[r2SCAN+U] TiRhSbO₆ (P4₂nm), temperature: 300: phonon thermal conductivity κph in the direction where it is highest, from the Boltzmann equation with r2SCAN+U at 300 K = 24.26 W/m-K, average lattice thermal conductivity of the isotopically pure crystal at 300 K (BTE, r2SCAN+U) = 22.65 W/m-K, four-phonon contribution to the total scattering rate of heat-carrying phonons at 300 K (BTE, r2SCAN+U) = 3.0 %, phonon mean free path at 50% cumulative lattice thermal conductivity at 300 K (BTE, r2SCAN+U) = 95.5 nm, a-axis lattice thermal conductivity κ_lat at 300 K (r2SCAN+U, phonon BTE) = 21.52 W/m-K, lattice thermal conductivity along the b axis at 300 K (BTE, r2SCAN+U) = 21.52 W/m-K
[r2SCAN+U] V₂SiB₂O₁₀ (C2), temperature: 300: phonon thermal conductivity κph in the direction where it is highest, from the Boltzmann equation with r2SCAN+U at 300 K = 3.73 W/m-K, average lattice thermal conductivity of the isotopically pure crystal at 300 K (BTE, r2SCAN+U) = 3.11 W/m-K, four-phonon contribution to the total scattering rate of heat-carrying phonons at 300 K (BTE, r2SCAN+U) = 39.2 %, phonon mean free path at 50% cumulative lattice thermal conductivity at 300 K (BTE, r2SCAN+U) = 3.7 nm, a-axis lattice thermal conductivity κ_lat at 300 K (r2SCAN+U, phonon BTE) = 3.43 W/m-K, lattice thermal conductivity along the b axis at 300 K (BTE, r2SCAN+U) = 2.25 W/m-K